Simulation summary

With r2SCAN meta-GGA, we obtain for Y3GaN in Pm-3m a volume of the unit cell of 106.2 Å³, a number of formula units Z of 1 and a volume per atom of 21.25 Å³.